r2SCAN + spin-orbit coupling predicts that FePt6Cu5 (space group Immm, no. 71) has a magnetic anisotropy constant of 1.80 MJ/m³, a magnetic anisotropy energy of 1.8 meV per magnetic atom, a magnetic anisotropy field of 13 T, a magnetic hardness parameter of 4.42, a bound on the energy product of 23 kJ/m³ and a spin magnetisation of 0.34 T.

r2SCAN + spin-orbit coupling gives MnAuSb2 (space group Pm, no. 6) a magnetic anisotropy constant of 2.20 MJ/m³, a magnetic anisotropy energy of 1.2 meV per magnetic atom, a magnetic anisotropy field of 11 T, a magnetic hardness parameter of 3.22, a bound on the energy product of 53 kJ/m³ and a spin magnetisation of 0.52 T.

r2SCAN + spin-orbit coupling predicts that WMnP (space group Pnma, no. 62) has a magnetic anisotropy constant of 3.75 MJ/m³ and a magnetic anisotropy energy of 0.88 meV per magnetic atom.

r2SCAN + spin-orbit coupling predicts that CsFeMo2O8 (space group P-3m1, no. 164) has a magnetic anisotropy constant of 0.026 MJ/m³ and a magnetic anisotropy energy of 0.037 meV per magnetic atom.

r2SCAN + spin-orbit coupling gives Mn2Au6Zn (space group P42/mnm) a magnetic anisotropy constant of 1.13 MJ/m³, a magnetic anisotropy energy of 0.52 meV per magnetic atom, a magnetic anisotropy field of 4.1 T, a magnetic hardness parameter of 1.73, a bound on the energy product of 94 kJ/m³ and a spin magnetisation of 0.69 T.

r2SCAN + spin-orbit coupling gives Co2Ni2Ir (space group C2/m) a magnetic anisotropy constant of 9.53 MJ/m³, a magnetic anisotropy energy of 0.86 meV per magnetic atom, a magnetic anisotropy field of 19 T, a magnetic hardness parameter of 2.74, a bound on the energy product of 317 kJ/m³ and a spin magnetisation of 1.26 T.

r2SCAN + spin-orbit coupling gives V2Fe3Ru3 (space group R3m, no. 160) a magnetic anisotropy constant of -0.13 MJ/m³, a magnetic anisotropy energy of -0.021 meV per magnetic atom and a spin magnetisation of 1.08 T.

r2SCAN + spin-orbit coupling predicts that Ti5Co6Ga (space group Immm, no. 71) has a magnetic anisotropy constant of 0.025 MJ/m³, a magnetic anisotropy energy of 0.0040 meV per magnetic atom, a magnetic anisotropy field of 0.17 T, a magnetic hardness parameter of 0.48, a bound on the energy product of 26 kJ/m³ and a spin magnetisation of 0.36 T.

r2SCAN + spin-orbit coupling predicts that InGaVF6 (space group P312, no. 149) has a magnetic anisotropy constant of 0.030 MJ/m³ and a magnetic anisotropy energy of 0.028 meV per magnetic atom.

r2SCAN + spin-orbit coupling predicts that Y6CrSb2 (space group P-62m, no. 189) has a magnetic anisotropy constant of -0.14 MJ/m³ and a magnetic anisotropy energy of -0.22 meV per magnetic atom.

r2SCAN + spin-orbit coupling predicts that TaVRhIr (space group I-4m2, no. 119) has a magnetic anisotropy constant of 0.87 MJ/m³ and a magnetic anisotropy energy of 0.32 meV per magnetic atom.

r2SCAN + spin-orbit coupling predicts that Fe4CoIr7 (space group P-3m1, no. 164) has a magnetic anisotropy constant of 10.3 MJ/m³ and a magnetic anisotropy energy of 2.1 meV per magnetic atom.

r2SCAN + spin-orbit coupling predicts that MoMn2B4 (space group Immm, no. 71) has a magnetic anisotropy constant of 0.74 MJ/m³, a magnetic anisotropy energy of 0.14 meV per magnetic atom, a magnetic anisotropy field of 2.2 T, a magnetic hardness parameter of 1.15, a bound on the energy product of 138 kJ/m³ and a spin magnetisation of 0.83 T.

r2SCAN + spin-orbit coupling predicts that CaV2Ir2 (space group I4/mmm) has a magnetic anisotropy constant of 6.04 MJ/m³.

r2SCAN + spin-orbit coupling predicts that Sr3Fe2O5 (space group Immm, no. 71) has a magnetic anisotropy constant of 0.0085 MJ/m³ and a magnetic anisotropy energy of 0.0038 meV per magnetic atom.

r2SCAN + spin-orbit coupling predicts that Fr2(HF2)F2 (space group P4/mmm, no. 123) has a magnetic anisotropy constant of 0.014 MJ/m³ and a magnetic anisotropy energy of 0.0068 meV per magnetic atom.

r2SCAN + spin-orbit coupling predicts that Rb2KMnF6 (space group I4/m, no. 87) has a magnetic anisotropy constant of 0.69 MJ/m³, a magnetic anisotropy energy of 0.74 meV per magnetic atom, a magnetic anisotropy field of 6.4 T, a magnetic hardness parameter of 3.45, a bound on the energy product of 14 kJ/m³ and a spin magnetisation of 0.27 T.

r2SCAN + spin-orbit coupling predicts that Ag2FeGaO4 (space group P-3m1, no. 164) has a magnetic anisotropy constant of 0.23 MJ/m³ and a magnetic anisotropy energy of 0.14 meV per magnetic atom.

r2SCAN + spin-orbit coupling predicts that Ca2CoNi3Ge4 (space group P-4m2) has a magnetic anisotropy constant of -0.17 MJ/m³ and a magnetic anisotropy energy of -0.17 meV per magnetic atom.

r2SCAN + spin-orbit coupling gives Y3Co7Ni2 (space group R-3m, no. 166) a magnetic anisotropy constant of 1.99 MJ/m³, a magnetic anisotropy energy of 0.31 meV per magnetic atom, a magnetic anisotropy field of 7.5 T, a magnetic hardness parameter of 2.36, a bound on the energy product of 90 kJ/m³ and a spin magnetisation of 0.67 T.

r2SCAN + spin-orbit coupling predicts that MnPdCu2 (space group Pmmn, no. 59) has a magnetic anisotropy constant of 0.083 MJ/m³, a magnetic anisotropy energy of 0.027 meV per magnetic atom, a magnetic anisotropy field of 0.21 T, a magnetic hardness parameter of 0.33, a bound on the energy product of 129 kJ/m³ and a spin magnetisation of 0.97 T.

r2SCAN + spin-orbit coupling predicts that CaMn2O4 (space group P-1, no. 2) has a magnetic anisotropy constant of 1.90 MJ/m³ and a magnetic anisotropy energy of 0.52 meV per magnetic atom.

r2SCAN + spin-orbit coupling predicts that Fe2Rh (space group Cmmm) has a magnetic anisotropy constant of 0.46 MJ/m³, a magnetic anisotropy energy of 0.056 meV per magnetic atom, a magnetic anisotropy field of 0.55 T, a magnetic hardness parameter of 0.36, a bound on the energy product of 686 kJ/m³ and a spin magnetisation of 2.11 T.

r2SCAN + spin-orbit coupling predicts that FePd2Pt9 (space group P4/mmm) has a magnetic anisotropy constant of -1.45 MJ/m³ and a magnetic anisotropy energy of -1.6 meV per magnetic atom.